Q: What does HSE06 give for Li4NF (space group R-3m)?
A: The density is 1.705 g/cm³, the mean distance to the nearest neighbour is 1.987 Å, the lattice constant a is 3.431 Å, the lattice constant c is 17.41 Å and the mean distance from the F site to its 6 nearest neighbours is 2.222 Å.

Q: What does PBEsol give for a tetragonal Fe-Cu-Al compound Fe2CuAl3(110) slab (space group P4/mmm, tetragonal) (6.1 Å thick layer)?
A: The surface energy is 2.0 J/m2.

Task: estimate the r2SCAN+rVV10 with HSE06 band edges result for monolayer SnO on ZrN(100) (remark: this method failed a lab check: a barrier's change between two contacts, against spectra).
Answer: electron barrier 1.05 eV and hole barrier 2.94 eV

Q: What does r2SCAN give for Na2Pd3P3 (space group Immm)?
A: The bulk modulus is 88 GPa.

Task: estimate the r2SCAN result for HoTaO4 (space group P2/c).
Answer: vibrational free energy (50 K) 67 meV/atom, vibrational free energy (100 K) 66 meV/atom, vibrational free energy (200 K) 56 meV/atom, vibrational free energy (298 K) 39 meV/atom, vibrational free energy (600 K) -49 meV/atom and vibrational free energy (1000 K) -220 meV/atom

Q: What does HSE03 give for orthorhombic ordered Hf0.5Ti1.5Ga (space group Pmc21, orthorhombic)?
A: The density of states within about 0.4 eV of the Fermi level is 0.750 states/eV per atom.

Task: estimate the r2SCAN result for tetragonal Co-Ga-Sn compound CoGaSn (space group I4/mmm, tetragonal).
Answer: log moment slope with log volume 7.55 and hydrostatic bulk modulus 105 GPa

Q: What does r2SCAN give for triclinic silver bismuth gallium selenide Ag2BiGaSe4 (space group P-1, triclinic) (C2/m-ordered)?
A: The volume is 23 Å³/atom.

Q: What does r2SCAN+rVV10 give for orthorhombic lanthanum platinum nitride La5Pt2N2 (space group Ima2, orthorhombic)?
A: The nearest neighbours (La–N) is 2.34 Å and the nearest neighbours (La–Pt) is 2.93 Å.

Task: estimate the r2SCAN result for orthorhombic V-Ni-Pt compound V2NiPt6 (space group Fmmm, orthorhombic).
Answer: electrons per atom (filled shells, V 3d) 3.8, band centre from the Fermi level (filled shells, V 3d) -2.63 eV, electrons per atom (filled shells, Ni 3d) 8.8, band centre from the Fermi level (filled shells, Ni 3d) -1.97 eV, electrons per atom (filled shells, Pt 5d) 8.9 and band centre from the Fermi level (filled shells, Pt 5d) -3.86 eV

Task: estimate the r2SCAN+rVV10 result for monoclinic indium chloride InCl4 (space group C2/m, monoclinic).
Answer: electron mass (at 7° from a) 0.84 m_e and electron mass (at 7° from the normal to the ab plane) 5.5 m_e

Task: estimate the r2SCAN result for the (011) surface of Y2Si2O7 (space group P21/m) (ending in O over O).
Answer: outer atoms move out from slab middle (O) -0.12 Å

Task: estimate the HSE06 result for orthorhombic Zr-Rh-Ni-Cu compound ZrRhNiCu (space group Pmmm, orthorhombic).
Answer: bulk modulus 181 GPa

Task: estimate the r2SCAN+rVV10 with HSE06 band edges result for a missing tin atom in tetragonal silver zinc tin telluride Ag2ZnSnTe4 (space group I-4, tetragonal) (remark: further charges may be stable).
Answer: zero phonon line (hole capture at charge -1) 0.58 eV and classical barrier to nonradiative capture (hole capture at charge -1) 0.03 eV

Q: What does r2SCAN+U give for triclinic chromium tungsten fluoride Cr2WF8 (space group P-1, triclinic)?
A: The net magnetic moment is 0.0 μB/atom.

Q: What does r2SCAN with spin–orbit coupling give for Na4Ge2Se5 (space group P-1)?
A: The valence spin splitting is 0.00 meV, the valence spin splitting coefficient α is 0.00 eV Å, the conduction spin splitting is 0.00 meV and the conduction spin splitting coefficient α is 0.00 eV Å.